First-principles data

With r2SCAN+rVV10 shifted to the HSE06 gap, we obtain for Bi4VTe7 [P-3m1] a calculated onset above band gap of 0.07 eV, an onset of direct absorption at 10 per μm of 1.48 eV, a direct absorption at 589 nm of 37 per μm and an efficiency of an ideal solar cell 0.5 μm thick by direct absorption of 28.7 %.
Calculations on Ga2K2As2O [C2/m] with r2SCAN shifted to the HSE06 gap yield a calculated onset above band gap of 0.42 eV, an onset of direct absorption at 10 per μm of 2.85 eV, a direct absorption at 589 nm of 0.87 per μm and an efficiency of an ideal solar cell 0.5 μm thick by direct absorption of 18.9 %.
Calculations on Bi2PaRb [R-3m] with r2SCAN shifted to the HSE06 gap with spin–orbit coupling yield a calculated onset above band gap of 0.27 eV, an onset of direct absorption at 10 per μm of 1.43 eV, a direct absorption at 589 nm of 35 per μm and an efficiency of an ideal solar cell 0.5 μm thick by direct absorption of 23.3 %.
Calculations on Ba2Si [Pnma] with r2SCAN shifted to the HSE06 gap yield a calculated onset above band gap of 0.05 eV, an onset of direct absorption at 10 per μm of 1.22 eV, a direct absorption at 589 nm of 60 per μm and an efficiency of an ideal solar cell 0.5 μm thick by direct absorption of 5.0 %.
With r2SCAN+rVV10 shifted to the HSE06 gap, we obtain for HgS [Pmmn] a calculated onset above band gap of 0.04 eV, an onset of direct absorption at 10 per μm of 2.19 eV, a direct absorption at 589 nm of 9.2 per μm and an efficiency of an ideal solar cell 0.5 μm thick by direct absorption of 28.1 %.
Calculations on BaGeRuO5 [C2/c] with r2SCAN shifted to the HSE06 gap yield a calculated onset above band gap of 0.24 eV, an onset of direct absorption at 10 per μm of 2.72 eV, a direct absorption at 589 nm of 0.013 per μm and an efficiency of an ideal solar cell 0.5 μm thick by direct absorption of 14.7 %.
With r2SCAN+U shifted to the HSE06 gap, we obtain for UAgLi2Br8 [P-1] a calculated onset above band gap of 0.03 eV, an onset of direct absorption at 10 per μm of 1.96 eV and an efficiency of an ideal solar cell 0.5 μm thick by direct absorption of 20.5 %.
Calculations on ZrGa2I6 [R-3] with r2SCAN+rVV10 shifted to the HSE06 gap yield a calculated onset above band gap of 0.05 eV, an onset of direct absorption at 10 per μm of 1.84 eV and an efficiency of an ideal solar cell 0.5 μm thick by direct absorption of 27.5 %.